DFT results

[r²SCAN+U] monoclinic MnNbVO6 in Cm, No. 8, T = 300 K: 50% quantile of the κL-weighted phonon frequency distribution = 81 cm⁻¹, 90% quantile of the κL-weighted phonon frequency distribution = 464 cm⁻¹
[DFT-r2SCAN] SrCaO2 in R-3m, at 600 K: 50% quantile of the κL-weighted phonon frequency distribution = 85 cm⁻¹, 90% quantile of the κL-weighted phonon frequency distribution = 255 cm⁻¹
[r²SCAN+U+rVV10] CsMnBr3 in P63/mmc, at 300 K: 50% quantile of the κL-weighted phonon frequency distribution = 45 cm⁻¹, 90% quantile of the κL-weighted phonon frequency distribution = 148 cm⁻¹
[r²SCAN+rVV10] Ba6SeS5 in C2/m, at 600 K: 50% quantile of the κL-weighted phonon frequency distribution = 34 cm⁻¹, 90% quantile of the κL-weighted phonon frequency distribution = 80 cm⁻¹